Simulation summary

[r2SCAN + spin-orbit coupling] ZrK₂Ge₂O₇ (space group C2/c, monoclinic), hole carriers: Seebeck coefficient at 600 K (doping 1e+18 per cm³) = 797 μV/K, Seebeck coefficient at 600 K (doping 1e+19 per cm³) = 599 μV/K, Seebeck coefficient at 600 K (doping 1e+20 per cm³) = 401 μV/K, Seebeck coefficient at 600 K (doping 1e+21 per cm³) = 209 μV/K
[r2SCAN meta-GGA] Rh₃Ti₂Sc (space group P4/mmm, tetragonal): states at the Fermi level = 0.85 per eV per atom
[HSE06+D3(BJ)] ZrTaSnS6 (space group P3m1), at 1 GPa: volume = 19.8 Å³ per atom
[r2SCAN meta-GGA] Sn₃Sr₂O₈ (space group P6₃mc, hexagonal): strongest Raman line = 632 cm-1, strongest Raman line percent of area = 22, strongest Raman line efficiency = 38 ×10⁻⁹ per cm per sr, total Raman efficiency = 170 ×10⁻⁹ per cm per sr, mean electronic permittivity = 3.40
[r2SCAN+U] RbLiCu₂(SO₄)₂(OH)·H₂O (space group Cm, monoclinic): quadrupole coupling size (Li) = 0.149 MHz, highest NQR line (Li) = 0.082 MHz, field gradient Vzz (Cu) = -5.96 ×10²¹ V/m², field gradient's asymmetry (Cu) = 0.68, quadrupole coupling size (Cu) = 31.7 MHz, highest NQR line (Cu) = 17.0 MHz
[r2SCAN+rVV10] MnTlSbTe₃ (space group P2₁/m, monoclinic): net moment = 0.00 μB per atom
[r2SCAN meta-GGA] InCu₄Ge (space group F4̄3m, cubic): states at the Fermi level per eV per atom of its element (Cu 3d) = 0.067, states at the Fermi level per eV per atom of its element (In 5s) = 0.13, states at the Fermi level per eV per atom of its element (In 5p) = 0.24, states at the Fermi level per eV per atom of its element (Ge 4s) = 0.12, states at the Fermi level per eV per atom of its element (Ge 4p) = 0.24
[DFT (PBEsol)] InSc₃Sr₂O₈ (space group Cm, monoclinic): energy of formation = -3.06 eV per atom
[PBEsol + spin-orbit coupling] LiCaSn (space group P-6m2): resistivity rise at 300 K = 0.36 % per K, resistivity at 77 K = 11 μΩ cm, resistivity of 8nm wire along best of three axes at 300 K = 96 μΩ cm, current weighted mean free path at 300 K = 6.7 nm, Drude lifetime at 300 K = 14 fs, electronic thermal conductivity by Wiedemann Franz at 300 K = 12 W/(m K)
[OFR2] CuTiHf (space group P4/nmm, tetragonal), biaxially strained by +1.5% in the (110) plane, cell otherwise fixed: computed band gap = 0.00 eV
[HSE06+D3(BJ)] Hf₂Se₄BrCl₃ (space group P1, triclinic): computed band gap = 2.19 eV
[r2SCAN meta-GGA] chalcopyrite zinc tin arsenide: density = 5.48 g/cm³, energy above competing phases = -93 meV/atom, cohesive energy = 2.88 eV/atom [lab value: density 5.53 g/cm³ (298 K, pycnometry)]
[r2SCAN+rVV10] Tl₄GeSiS₆ (space group P1, triclinic): energy of formation = -0.59 eV per atom
[r2SCAN+rVV10] Ba2Ag4Sb3As (space group P-4m2): interband ε2 (0.5 eV) = 50, interband ε2 (0.75 eV) = 26, interband ε2 (1 eV) = 11, interband ε2 (1.25 eV) = 6.6, interband ε2 (1.5 eV) = 4.6, interband ε2 (2 eV) = 7.0
[r2SCAN+U] UK₂I₄Br₂ (space group C2/m, monoclinic): energy above hull = 22 meV/atom, density = 4.22 g/cm³
[r2SCAN+rVV10 and r2SCAN] Tl₂(C₂H₂O₄)(C₂O₄) (space group P2₁/c, monoclinic): strongest infrared line = 2637 cm-1, strongest infrared line's intensity = 6424 km/mol, total infrared intensity = 18538 km/mol, highest polar longitudinal frequency = 2733 cm-1
[r2SCAN with HSE06 band edges] BiIr₂Ti₂As (space group Pm, monoclinic), Ge at the As position (Ge_As), 1a (0.99, 0, 0.51): transition level above valence band (0/-1) = 0.01 eV, transition level below conduction band (0/-1) = 1.23 eV
[r2SCAN + spin-orbit coupling] CdIn4Sb4Se (space group R3m), holes (remark: The undoped crystal's own electrons and holes change the coefficient by 10 μV/K or more up to 10¹⁸ per cm³ at 300 K, up to 10¹⁹ at 600 K and up to 10²⁰ at 900 K, and the second set's often at heavier doping and lower temperature too. Those values, of which some even have their sign reversed, hang on the gap, and on giving electrons and holes the same relaxation time. r2SCAN can close a real gap. HSE06 gives these bands a gap of 0.09 eV): Seebeck coefficient at 600 K (doping 1e+18 per cm³) = -26 μV/K, Seebeck coefficient at 600 K (doping 1e+19 per cm³) = 97 μV/K, Seebeck coefficient at 600 K (doping 1e+20 per cm³) = 89 μV/K
[r2SCAN+rVV10] film of Ag(111) on MoB(110): work of separation = 2.30 J/m², work of adhesion (at most twice the metal's surface energy) = 2.30 J/m², contact angle = 31 degrees, spacing = 1.91 Å
[r2SCAN+U+rVV10] VSr₂Cl₆ (space group P2₁/c, monoclinic): other spins edge below the valence band top = 2.28 eV, other spins edge above the conduction band bottom = 0.30 eV
[r2SCAN meta-GGA] NiTm₂As₂ (space group P6₃/mmc, hexagonal) (remark: metallic, and in good metals electrons carry most of the heat): bulk over shear modulus = 1.93, longitudinal sound speed = 4.43 km/s, transverse sound speed = 2.45 km/s, mean sound speed = 2.73 km/s, Debye temperature = 301 K, minimum lattice thermal conductivity = 0.71 W/(m K)
[r2SCAN meta-GGA] Au4GeBi2S (space group I-42m), on the lattice of In4GeBi2S: lowest optical phonon at the zone centre (negative if imaginary) = 12.41 cm⁻¹
[r2SCAN+rVV10] ordered Sr₃As₀.₅P₁.₅ (space group P2₁/c, monoclinic): bulk modulus = 33 GPa
[r2SCAN+rVV10] Cd3SeS2 (space group Cmc21): shear modulus = 15 GPa, Young's modulus = 42 GPa